| crystal | symmetry | method | result |
|---|---|---|---|
| Na2Li2IrO4 | C2/m | r2SCAN | electron effective mass me* along the b direction 1.0 m_e; electron m* at 16° relative to the a–b plane normal 2.7 m_e; conduction-band effective mass at 16° from the a axis 9.8 m_e |
| BaCd2(PO4)2 | R-3 | r2SCAN | me* in the ab plane 0.45 m_e; electron mass parallel to the c-axis 0.67 m_e |
| Rb2CaThSe4 | P2/m | r2SCAN+rVV10 | electron effective mass me* along the b direction 0.51 m_e; effective electron mass m*e (∥ [101]) 0.64 m_e; electron effective mass me* at 6° to [10−1] 3.5 m_e |
| K2HgSnTe4 | I-42m | r2SCAN+rVV10 | me* in the ab plane 0.27 m_e; electron mass parallel to the c-axis 0.25 m_e |
| SrNdAgS3 | C2/m | r2SCAN | electron effective mass me* along the b direction 0.33 m_e; electron mass parallel to the c-axis 0.36 m_e; me* (⊥ bc) 1.1 m_e |
| InIBr2 | P-1 | r2SCAN+rVV10 | electron effective mass me* at 7° to [11−1] 0.67 m_e; electron effective mass me* at 18° to [011] 0.91 m_e; electron effective mass me* at 12° to [1−10] 1.6 m_e |
| Ba2GeS4 | Ama2 | r2SCAN+rVV10 | electron mass parallel to the c-axis 0.50 m_e; electron effective mass along a 0.68 m_e; electron effective mass me* along the b direction 0.90 m_e |
| Na3Sm3HfS8 | R-3m | r2SCAN | me* in the ab plane 0.46 m_e; electron mass parallel to the c-axis 2.0 m_e |
| CsZrBS4 | P21/m | r2SCAN | electron effective mass me* along the b direction 0.75 m_e; conduction-band effective mass at 19° from the a axis 1.9 m_e; electron m* at 19° relative to the a–b plane normal 6.6 m_e |
| SrYbI4 | P2/m | r2SCAN+rVV10 | electron mass parallel to the c-axis 0.48 m_e; electron effective mass me* along the b direction 0.49 m_e; me* (⊥ bc) 0.86 m_e |
| Na2Al2SnO6 | P-31m | r2SCAN | me* in the ab plane 0.40 m_e; electron mass parallel to the c-axis 0.53 m_e |
| Sc2O3 | R-3 | r2SCAN | me* in the ab plane 1.7 m_e; electron mass parallel to the c-axis 1.3 m_e |